Simulation summary

- Ta4Rh9Pt7 (Pmm2): DFT (r2SCAN) bulk modulus B0 276 GPa
- AgAl2Zr (P4/mmm): DFT-PBEsol bulk modulus B0 115 GPa
- LaPtGe2Si (I4mm): DFT-PBEsol bulk modulus B0 114 GPa
- Ge3Ru2Tb3 (Cmcm): DFT (r2SCAN) bulk modulus B0 108 GPa
- barium magnesium fluoride (BaMgF4) (Cmc21): HSEsol, Reuss's bound, as under hydrostatic pressure bulk modulus B0 60 GPa; vs experiment: bulk modulus 60.65 GPa (orthorhombic, 293 K, adiabatic, Hill average of single-crystal constants, ultrasonic pulse)
- Au6Ca2Sb (P-3m1): DFT (r2SCAN) bulk modulus B0 86 GPa
- PtY (Cmcm): DFT (r2SCAN) bulk modulus B0 110 GPa
- Mg2S3Ta (P-3m1): SevenNet-0 (machine-learned potential) bulk modulus B0 119 GPa
- half-Heusler CoSnTa: DFT (r2SCAN) bulk modulus B0 180 GPa
- AgCs2I3 (Pnma): r²SCAN+rVV10 bulk modulus B0 13 GPa
- Ga3LaMg4 (P4/mmm): DFT (r2SCAN) bulk modulus B0 54 GPa
- FLa2O5Sb (P21/c): DFT (r2SCAN) bulk modulus B0 145 GPa
- La2IrO6 (P21/c): DFT (r2SCAN) bulk modulus B0 81 GPa
- Ga2P3O9F3 (P63/m): DFT (r2SCAN) bulk modulus B0 34 GPa
- AsCsH2 (C2): DFT (LDA) bulk modulus B0 19 GPa
- GdHg3 (P63/mmc): DFT (r2SCAN) bulk modulus B0 67 GPa